{"compound": "CuC4N10H10Br2", "space_group": "P-1", "method": "r2SCAN+rVV10", "shear modulus [GPa]": 11.3, "Young's modulus [GPa]": 28.2, "Poisson ratio": 0.25, "density [g/cm³]": 2.47, "hydrostatic bulk modulus [GPa]": 17.7, "universal anisotropy index": 2.3}
{"compound": "PdNb3Ti4", "space_group": "Pmmm", "method": "r²SCAN", "volume [Å³ per atom]": 16.9}
{"compound": "Fr2NaYbAt6", "space_group": "Fm-3m", "method": "r2SCAN+rVV10", "states at the Fermi level per eV per atom of its element (Yb 5d)": 0.013, "states at the Fermi level per eV per atom of its element (Yb 4f)": 3.68, "states at the Fermi level per eV per atom of its element (At 6p)": 0.93}
{"compound": "amorphous Hf70Cu30", "method": "r²SCAN", "remark": "a learned potential made the glass", "Kubo-Greenwood resistivity at 300 K [μΩ cm]": 182}
{"compound": "Al6CuNi3Pt2", "space_group": "Amm2", "system": "neutral Ni antisite on the Al site (next to 6 Al, 2 Cu, 2 Ni and 4 Pt), 24-atom supercell, referenced to the pure elements", "method": "PET-OMat-S (machine-learned potential)", "defect formation energy [eV]": 0.66}
{"compound": "TaNbO4", "space_group": "C2/m", "method": "HSE", "calculated least direct gap [eV]": 1.15}
{"compound": "TlCr2Se4", "space_group": "P2/m", "method": "r2SCAN+rVV10", "field gradient Vzz (Tl) [×10²¹ V/m²]": -12.1, "field gradient's asymmetry (Tl)": 0.18}
{"compound": "tantalum dioxide (TaO2)", "space_group": "I41/a", "system": "calculated at 600 K", "method": "r²SCAN", "median free path (heat carriers) [nm]": 10, "median speed (heat carriers) [km/s]": 2.7, "median lifetime (heat carriers) [ps]": 2.9}
{"compound": "Mn3Co2O8", "space_group": "Pmn21", "method": "r2SCAN+U", "mean on site force constant (Co) [N/m]": 187, "mean on site force constant (Mn) [N/m]": 470, "mean on site force constant (O) [N/m]": 244}
{"compound": "ScAgSrSe3", "space_group": "Pnma", "method": "r²SCAN", "energy above hull [meV/atom]": 16, "cohesive energy [eV/atom]": 4.35, "density [g/cm³]": 5.43}
{"compound": "Cu3Pd6Cr", "space_group": "P21/m", "method": "r²SCAN", "net moment [μB per atom]": 0.00}
{"compound": "Fe5Co", "space_group": "Cmmm", "method": "GGA-PBEsol", "calculated band gap [eV]": 0.00}